First-principles data

r²SCAN run on Sr2MgCu (Cmmm, orthorhombic) finished: near-Fermi-level density of states (DOS, window half-width ≈ 0.4 eV) = 0.810 states/eV per atom, highest Γ-point phonon frequency of the simulation cell = 169.2 cm-1
GGA-PBEsol run on L12 TiCo3 (Pm-3m, cubic), Sb substituting for Co, substitution level 1/24 (remark: doubtful) finished: near-Fermi-level density of states (DOS, window half-width ≈ 0.4 eV) = 1.213 states/eV per atom, spin polarisation of the electronic states near the Fermi level = -18.39 %, net magnetic moment of the simulation cell (spin only) = 6.365 Bohr magnetons, maximum site-projected spin moment = 0.680 Bohr magnetons
r²SCAN run on CoPtNi3 (I4mm, tetragonal), neutral Co on the Ni site (next to 4 Co and 8 Ni), 25 atoms/cell finished: near-Fermi-level density of states (DOS, window half-width ≈ 0.4 eV) = 1.069 states/eV per atom, spin polarisation of the electronic states near the Fermi level = -68.88 %, net magnetic moment of the simulation cell (spin only) = 23.69 Bohr magnetons, maximum site-projected spin moment = 2.070 Bohr magnetons
DFT-LDA run on Hf2C (Fd-3m) finished: near-Fermi-level density of states (DOS, window half-width ≈ 0.4 eV) = 0.392 states/eV per atom
SCAN+rVV10 run on Cu10AlPt (P-62m, hexagonal) finished: near-Fermi-level density of states (DOS, window half-width ≈ 0.4 eV) = 0.344 states/eV per atom
r²SCAN run on MgZrPdAg (F-43m), neutral Ag-on-Zr antisite, 32-atom cell finished: near-Fermi-level density of states (DOS, window half-width ≈ 0.4 eV) = 0.601 states/eV per atom
HISS run on TiNi3Si8 (R-3m) finished: near-Fermi-level density of states (DOS, window half-width ≈ 0.4 eV) = 0.253 states/eV per atom
MS-B86bl run on In2FeCo9N3 (P-3m1) finished: near-Fermi-level density of states (DOS, window half-width ≈ 0.4 eV) = 0.506 states/eV per atom, spin polarisation of the electronic states near the Fermi level = -57.55 %, maximum site-projected spin moment = 3.287 Bohr magnetons
vdW-DF3-opt1 run on ScRh3Si7 (R-3c), Al substituting for Si (9-fold site), 1 in 28 finished: near-Fermi-level density of states (DOS, window half-width ≈ 0.4 eV) = 0.122 states/eV per atom
r²SCAN+rVV10 run on YCuAg3Zn2 (Fmm2) finished: near-Fermi-level density of states (DOS, window half-width ≈ 0.4 eV) = 0.410 states/eV per atom, ΔE_mix vs. I4/mmm YCu4Zn2 and I4/mmm YAg4Zn2 = 17.07 meV per atom
DFT-LDA run on Cu5In (Cmmm, orthorhombic), Zn substituting for Cu (site 1 of 3), substitution level 1/30 finished: near-Fermi-level density of states (DOS, window half-width ≈ 0.4 eV) = 0.298 states/eV per atom
GGA-PBEsol run on MgAlB4 (P6/mmm, hexagonal), superlattice with 2/2 periodicity finished: near-Fermi-level density of states (DOS, window half-width ≈ 0.4 eV) = 0.110 states/eV per atom
MS0 run on TiCoAl2 (Cmmm, orthorhombic) finished: near-Fermi-level density of states (DOS, window half-width ≈ 0.4 eV) = 0.596 states/eV per atom
HSE run on Cu2GeSe3 (P31m) finished: near-Fermi-level density of states (DOS, window half-width ≈ 0.4 eV) = 0.197 states/eV per atom
r²SCAN run on VMoSi2Ge2 (Cm, monoclinic) finished: near-Fermi-level density of states (DOS, window half-width ≈ 0.4 eV) = 0.338 states/eV per atom, highest Γ-point phonon frequency of the simulation cell = 355.3 cm-1, ΔE_mix vs. C2/m VMoSi4 and C2/m VMoGe4 = 31.39 meV per atom
r²SCAN run on CsCl-type VRu, Sb substituting for Ru, substitution level 1/16 finished: near-Fermi-level density of states (DOS, window half-width ≈ 0.4 eV) = 1.314 states/eV per atom
GGA-PBEsol run on TaAlSi (Pmn2_1, orthorhombic), superlattice with 2/2 periodicity finished: near-Fermi-level density of states (DOS, window half-width ≈ 0.4 eV) = 0.361 states/eV per atom
PBEsol+D3(BJ) run on CuGe2P3 (Imm2), neutral O interstitial, 30-atom cell finished: near-Fermi-level density of states (DOS, window half-width ≈ 0.4 eV) = 0.114 states/eV per atom
r²SCAN run on Zr4HfVN6 (C2/m, monoclinic) finished: near-Fermi-level density of states (DOS, window half-width ≈ 0.4 eV) = 0.362 states/eV per atom, Hill shear modulus = 85.34 GPa, isotropic Young's modulus in the Voigt–Reuss–Hill (VRH) scheme = 217.1 GPa, isotropic Poisson ratio (VRH) = 0.272, longitudinal sound speed in the polycrystalline material = 6.142 km/s, polycrystalline transverse sound velocity = 3.439 km/s
r²SCAN run on Pt2AgCuAl4 (Pmm2, orthorhombic) finished: near-Fermi-level density of states (DOS, window half-width ≈ 0.4 eV) = 0.251 states/eV per atom
r²SCAN run on TaMnIr2 (Pmmm, orthorhombic), P = 6 GPa (remark: not the ground state) finished: near-Fermi-level density of states (DOS, window half-width ≈ 0.4 eV) = 0.589 states/eV per atom, spin polarisation of the electronic states near the Fermi level = -4.82 %, maximum site-projected spin moment = 3.022 Bohr magnetons
r²SCAN run on Pd2SnSb (Amm2) (remark: doubtful) finished: near-Fermi-level density of states (DOS, window half-width ≈ 0.4 eV) = 0.334 states/eV per atom
rev-vdW-DF2 run on TaW2SnS8 (P3m1), +3% uniaxial strain along [11-20] finished: near-Fermi-level density of states (DOS, window half-width ≈ 0.4 eV) = 0.229 states/eV per atom, strain energy per atom = 8.671 meV per atom, uniaxial stress (+ tensile, − compressive) = 4.808 GPa
r²SCAN run on Rb2CrF6 (Fm-3m) (remark: doubtful: the run may have ended in a false, metastable or unconverged electronic or spin state) finished: near-Fermi-level density of states (DOS, window half-width ≈ 0.4 eV) = 0.465 states/eV per atom, maximum site-projected spin moment = 1.773 Bohr magnetons
r²SCAN run on Ni4AuIn (F-43m, cubic) (remark: not the ground state; doubtful) finished: near-Fermi-level density of states (DOS, window half-width ≈ 0.4 eV) = 0.998 states/eV per atom
GGA-PBEsol run on Sc4Mo4B5C (P1, triclinic) finished: near-Fermi-level density of states (DOS, window half-width ≈ 0.4 eV) = 0.482 states/eV per atom, highest Γ-point phonon frequency of the simulation cell = 686.4 cm-1, ΔE_mix vs. C2/m Sc2Mo2C3 and C2/m Sc2Mo2B3 = 9.777 meV per atom
LAK run on ordered Hf0.5Ti0.5S (Imm2, orthorhombic) finished: near-Fermi-level density of states (DOS, window half-width ≈ 0.4 eV) = 0.162 states/eV per atom
HSE run on MoCoP (Pnma, orthorhombic) finished: near-Fermi-level density of states (DOS, window half-width ≈ 0.4 eV) = 0.332 states/eV per atom
r²SCAN run on Fe2B (I4/mcm, tetragonal), Ga substituting for B, with 25% gallium finished: near-Fermi-level density of states (DOS, window half-width ≈ 0.4 eV) = 0.464 states/eV per atom, spin polarisation of the electronic states near the Fermi level = -45.43 %, net magnetic moment of the simulation cell (spin only) = 18.76 Bohr magnetons, maximum site-projected spin moment = 2.500 Bohr magnetons
vdW-DF-cx run on HfV2PtS8 (C2/m, monoclinic), with the lattice vectors of HfSn2PtS8 finished: near-Fermi-level density of states (DOS, window half-width ≈ 0.4 eV) = 0.575 states/eV per atom, spin polarisation of the electronic states near the Fermi level = 71.72 %, maximum site-projected spin moment = 1.118 Bohr magnetons
HSE run on Sn2CdS3 (I4/mmm, tetragonal) finished: near-Fermi-level density of states (DOS, window half-width ≈ 0.4 eV) = 0.033 states/eV per atom
MS-B86bl run on Y8As4PSe3 (R-3m) finished: near-Fermi-level density of states (DOS, window half-width ≈ 0.4 eV) = 0.284 states/eV per atom